Calculated properties

Q: What does DFT (r2SCAN) give for Al2GaPd5 [Pbam]?
A: The bare conduction-electron plasma energy E_p is 3.82 eV, the lowest bare plasma energy over all polarisations is 3.63 eV, the lowest plasmon energy is 17.05 eV, the plasmonic quality factor −ε_1/ε_2 at 633 nm is 0.41, the percentage of solar radiation absorbed by an opaque slab is 37 % and the visible transmittance T_vis at a film thickness of 10 nm is 27 %.

Task: estimate the DFT (r2SCAN) result for Ni2CuAl2 [C2/c].
Answer: bare conduction-electron plasma energy E_p 4.37 eV, lowest bare plasma energy over all polarisations 3.70 eV, lowest plasmon energy 17.62 eV, plasmonic quality factor −ε_1/ε_2 at 633 nm 0.40, percentage of solar radiation absorbed by an opaque slab 39 % and visible transmittance T_vis at a film thickness of 10 nm 35 %

Q: What does DFT (r2SCAN) give for Al2PdRh2ZnZr3 [Amm2]?
A: The bare conduction-electron plasma energy E_p is 3.26 eV, the lowest bare plasma energy over all polarisations is 2.16 eV, the lowest plasmon energy is 15.56 eV, the percentage of solar radiation absorbed by an opaque slab is 42 %, the visible transmittance T_vis at a film thickness of 10 nm is 17 % and the bandwidth of hyperbolic dispersion is 0.00 eV.

Q: What does DFT (r2SCAN) give for Al6PtSi4Tb2 [R-3m]?
A: The bare conduction-electron plasma energy E_p is 3.99 eV, the lowest bare plasma energy over all polarisations is 2.04 eV, the lowest plasmon energy is 16.09 eV, the percentage of solar radiation absorbed by an opaque slab is 48 %, the visible transmittance T_vis at a film thickness of 10 nm is 23 % and the bandwidth of hyperbolic dispersion is 0.07 eV.

Q: What does DFT (r2SCAN) give for ordered Ba0.5Sr0.5Pd [Amm2]?
A: The bare conduction-electron plasma energy E_p is 1.59 eV, the lowest bare plasma energy over all polarisations is 1.16 eV, the lowest plasmon energy is 6.09 eV, the percentage of solar radiation absorbed by an opaque slab is 52 %, the visible transmittance T_vis at a film thickness of 10 nm is 38 % and the bandwidth of hyperbolic dispersion is 0.00 eV.

Q: What does DFT (r2SCAN) give for Co5Fe [Cmmm]?
A: The bare conduction-electron plasma energy E_p is 7.16 eV, the lowest bare plasma energy over all polarisations is 6.82 eV, the lowest plasmon energy is 12.05 eV, the plasmonic quality factor −ε_1/ε_2 at 633 nm is 0.34, the percentage of solar radiation absorbed by an opaque slab is 31 % and the visible transmittance T_vis at a film thickness of 10 nm is 20 %.

Q: What does DFT (r2SCAN) give for La3Sn4Zn4 [C2/m]?
A: The bare conduction-electron plasma energy E_p is 2.53 eV, the lowest bare plasma energy over all polarisations is 2.35 eV, the lowest plasmon energy is 13.00 eV, the percentage of solar radiation absorbed by an opaque slab is 47 %, the visible transmittance T_vis at a film thickness of 10 nm is 21 % and the bandwidth of hyperbolic dispersion is 0.00 eV.

Q: What does DFT (r2SCAN) give for B2Ir2Y [Fddd]?
A: The bare conduction-electron plasma energy E_p is 4.19 eV, the lowest bare plasma energy over all polarisations is 3.45 eV, the lowest plasmon energy is 17.38 eV, the percentage of solar radiation absorbed by an opaque slab is 52 %, the visible transmittance T_vis at a film thickness of 10 nm is 37 % and the bandwidth of hyperbolic dispersion is 0.00 eV.

Q: What does r2SCAN+rVV10 give for Ba2Zn [I4/mmm]?
A: The bare conduction-electron plasma energy E_p is 3.59 eV, the lowest bare plasma energy over all polarisations is 3.10 eV, the lowest plasmon energy is 7.58 eV, the plasmonic quality factor −ε_1/ε_2 at 633 nm is 0.69, the percentage of solar radiation absorbed by an opaque slab is 43 % and the visible transmittance T_vis at a film thickness of 10 nm is 46 %.

Task: estimate the DFT (r2SCAN) result for GaOsSc2 [P4/mmm].
Answer: bare conduction-electron plasma energy E_p 4.57 eV, lowest bare plasma energy over all polarisations 4.10 eV, lowest plasmon energy 1.25 eV, width of the transparent window on the high-energy side of the plasmon 0.00 eV, percentage of solar radiation absorbed by an opaque slab 47 % and visible transmittance T_vis at a film thickness of 10 nm 17 %

Q: What does DFT (r2SCAN) give for In21Pd10Sm4 [C2/m]?
A: The bare conduction-electron plasma energy E_p is 3.46 eV, the lowest bare plasma energy over all polarisations is 1.97 eV, the lowest plasmon energy is 12.17 eV, the plasmonic quality factor −ε_1/ε_2 at 633 nm is 0.16, the percentage of solar radiation absorbed by an opaque slab is 37 % and the visible transmittance T_vis at a film thickness of 10 nm is 19 %.

Task: estimate the r2SCAN+rVV10 result for CeSe3Yb [Cmcm].
Answer: bare conduction-electron plasma energy E_p 0.45 eV, lowest plasmon energy 16.30 eV, percentage of solar radiation absorbed by an opaque slab 74 %, visible transmittance T_vis at a film thickness of 10 nm 60 % and average interband ε₂ between 800 and 2500 nm 3.5

Q: What does DFT (r2SCAN) give for CuNi2Rh [P4/mmm]?
A: The bare conduction-electron plasma energy E_p is 6.24 eV, the lowest bare plasma energy over all polarisations is 5.83 eV, the plasmonic quality factor −ε_1/ε_2 at 633 nm is 0.80, the percentage of solar radiation absorbed by an opaque slab is 26 %, the visible transmittance T_vis at a film thickness of 10 nm is 19 % and the bandwidth of hyperbolic dispersion is 0.00 eV.

Task: estimate the DFT (r2SCAN) result for Ca8Pd2Rh3 [Cmmm].
Answer: bare conduction-electron plasma energy E_p 2.76 eV, lowest bare plasma energy over all polarisations 2.51 eV, lowest plasmon energy 9.57 eV, plasmonic quality factor −ε_1/ε_2 at 633 nm 0.48, percentage of solar radiation absorbed by an opaque slab 43 % and visible transmittance T_vis at a film thickness of 10 nm 39 %

Q: What does DFT (r2SCAN) give for MoNb3W2 [Imma]?
A: The bare conduction-electron plasma energy E_p is 7.76 eV, the lowest bare plasma energy over all polarisations is 7.32 eV, the lowest plasmon energy is 12.10 eV, the plasmonic quality factor −ε_1/ε_2 at 633 nm is 0.22, the percentage of solar radiation absorbed by an opaque slab is 33 % and the visible transmittance T_vis at a film thickness of 10 nm is 21 %.

Q: What does DFT (r2SCAN) give for Sc2Mn3Ru [P63/mmc]?
A: The bare conduction-electron plasma energy E_p is 1.67 eV, the lowest plasmon energy is 9.40 eV, the plasmonic quality factor −ε_1/ε_2 at 633 nm is 0.08, the percentage of solar radiation absorbed by an opaque slab is 42 %, the visible transmittance T_vis at a film thickness of 10 nm is 21 % and the average interband ε₂ between 800 and 2500 nm is 45.

Q: What does DFT (r2SCAN) give for Ni [R-3m]?
A: The bare conduction-electron plasma energy E_p is 6.78 eV, the lowest bare plasma energy over all polarisations is 6.01 eV, the plasmonic quality factor −ε_1/ε_2 at 633 nm is 0.72, the percentage of solar radiation absorbed by an opaque slab is 26 %, the visible transmittance T_vis at a film thickness of 10 nm is 19 % and the bandwidth of hyperbolic dispersion is 0.00 eV.
Experimentally, Ni (Fm-3m) has a plasma energy of 4.9 eV.

Q: What does DFT (r2SCAN) give for TmPtAl [Pnma]?
A: The bare conduction-electron plasma energy E_p is 3.81 eV, the lowest bare plasma energy over all polarisations is 3.05 eV, the lowest plasmon energy is 15.32 eV, the plasmonic quality factor −ε_1/ε_2 at 633 nm is 0.19, the percentage of solar radiation absorbed by an opaque slab is 42 % and the visible transmittance T_vis at a film thickness of 10 nm is 31 %.

Q: What does DFT (r2SCAN) give for CGaMoNb [P63mc]?
A: The bare conduction-electron plasma energy E_p is 4.52 eV, the lowest bare plasma energy over all polarisations is 2.82 eV, the lowest plasmon energy is 20.45 eV, the percentage of solar radiation absorbed by an opaque slab is 44 %, the visible transmittance T_vis at a film thickness of 10 nm is 26 % and the bandwidth of hyperbolic dispersion is 0.00 eV.

Q: What does DFT (r2SCAN) give for Al5IrPd4 [P4/mmm]?
A: The bare conduction-electron plasma energy E_p is 6.54 eV, the lowest bare plasma energy over all polarisations is 6.31 eV, the lowest plasmon energy is 19.20 eV, the plasmonic quality factor −ε_1/ε_2 at 633 nm is 1.1, the percentage of solar radiation absorbed by an opaque slab is 32 % and the visible transmittance T_vis at a film thickness of 10 nm is 59 %.

Q: What does DFT (r2SCAN) give for GaRh2Sc [P4/mmm]?
A: The bare conduction-electron plasma energy E_p is 2.99 eV, the lowest bare plasma energy over all polarisations is 2.55 eV, the lowest plasmon energy is 13.15 eV, the onset of interband transitions is 0.33 eV, the percentage of solar radiation absorbed by an opaque slab is 45 % and the visible transmittance T_vis at a film thickness of 10 nm is 23 %.

Q: What does DFT (r2SCAN) give for LaMnNiSi2 [I-4m2]?
A: The bare conduction-electron plasma energy E_p is 3.78 eV, the lowest bare plasma energy over all polarisations is 3.41 eV, the lowest plasmon energy is 15.02 eV, the percentage of solar radiation absorbed by an opaque slab is 50 %, the visible transmittance T_vis at a film thickness of 10 nm is 26 % and the bandwidth of hyperbolic dispersion is 0.00 eV.

Task: estimate the DFT (r2SCAN) result for Ni2Rh4IrPt [P4/mmm].
Answer: bare conduction-electron plasma energy E_p 5.47 eV, lowest bare plasma energy over all polarisations 4.34 eV, plasmonic quality factor −ε_1/ε_2 at 633 nm 0.76, percentage of solar radiation absorbed by an opaque slab 22 %, visible transmittance T_vis at a film thickness of 10 nm 11 % and bandwidth of hyperbolic dispersion 0.00 eV

Task: estimate the DFT (r2SCAN) result for Al2Nb5Sb [I4/mcm].
Answer: bare conduction-electron plasma energy E_p 2.57 eV, lowest plasmon energy 19.02 eV, percentage of solar radiation absorbed by an opaque slab 44 %, visible transmittance T_vis at a film thickness of 10 nm 22 %, bandwidth of hyperbolic dispersion 0.00 eV and average interband ε₂ between 800 and 2500 nm 41

Task: estimate the DFT (r2SCAN) result for Pt2TaV [P4/mmm].
Answer: bare conduction-electron plasma energy E_p 4.60 eV, lowest bare plasma energy over all polarisations 4.23 eV, lowest plasmon energy 14.26 eV, plasmonic quality factor −ε_1/ε_2 at 633 nm 0.05, percentage of solar radiation absorbed by an opaque slab 39 % and visible transmittance T_vis at a film thickness of 10 nm 17 %

Task: estimate the DFT (r2SCAN) result for Ga5PdRu4 [P4/mmm].
Answer: bare conduction-electron plasma energy E_p 5.72 eV, lowest bare plasma energy over all polarisations 4.12 eV, lowest plasmon energy 19.55 eV, percentage of solar radiation absorbed by an opaque slab 42 %, visible transmittance T_vis at a film thickness of 10 nm 37 % and bandwidth of hyperbolic dispersion 0.00 eV

Task: estimate the DFT (r2SCAN) result for MgHfZn3 [Cmcm].
Answer: bare conduction-electron plasma energy E_p 4.19 eV, lowest bare plasma energy over all polarisations 2.83 eV, lowest plasmon energy 14.27 eV, plasmonic quality factor −ε_1/ε_2 at 633 nm 0.16, percentage of solar radiation absorbed by an opaque slab 37 % and visible transmittance T_vis at a film thickness of 10 nm 20 %

Q: What does DFT (r2SCAN) give for Mg2Pd2ScZn2 [C2/m]?
A: The bare conduction-electron plasma energy E_p is 6.03 eV, the lowest bare plasma energy over all polarisations is 5.72 eV, the lowest plasmon energy is 11.63 eV, the plasmonic quality factor −ε_1/ε_2 at 633 nm is 0.72, the percentage of solar radiation absorbed by an opaque slab is 33 % and the visible transmittance T_vis at a film thickness of 10 nm is 26 %.

Q: What does r2SCAN+rVV10 give for AsKNaSe3 [Cmcm]?
A: The bare conduction-electron plasma energy E_p is 2.60 eV, the lowest bare plasma energy over all polarisations is 0.09 eV, the lowest plasmon energy is 1.80 eV, the onset of interband transitions is 1.01 eV, the width of the transparent window on the high-energy side of the plasmon is 0.00 eV and the percentage of solar radiation absorbed by an opaque slab is 72 %.

Q: What does DFT (r2SCAN) give for Ba3Ir2Sn4 [C2/m]?
A: The bare conduction-electron plasma energy E_p is 2.42 eV, the lowest bare plasma energy over all polarisations is 1.72 eV, the lowest plasmon energy is 11.04 eV, the percentage of solar radiation absorbed by an opaque slab is 54 %, the visible transmittance T_vis at a film thickness of 10 nm is 34 % and the bandwidth of hyperbolic dispersion is 0.00 eV.

Task: estimate the DFT (r2SCAN) result for Au3La3Zn8 [C2/m].
Answer: bare conduction-electron plasma energy E_p 3.40 eV, lowest bare plasma energy over all polarisations 2.54 eV, lowest plasmon energy 12.27 eV, plasmonic quality factor −ε_1/ε_2 at 633 nm 0.33, percentage of solar radiation absorbed by an opaque slab 35 % and visible transmittance T_vis at a film thickness of 10 nm 23 %

Q: What does DFT (r2SCAN) give for Cu2RuZr3 [P-3m1]?
A: The bare conduction-electron plasma energy E_p is 4.09 eV, the lowest bare plasma energy over all polarisations is 3.98 eV, the lowest plasmon energy is 13.52 eV, the plasmonic quality factor −ε_1/ε_2 at 633 nm is 0.27, the percentage of solar radiation absorbed by an opaque slab is 40 % and the visible transmittance T_vis at a film thickness of 10 nm is 27 %.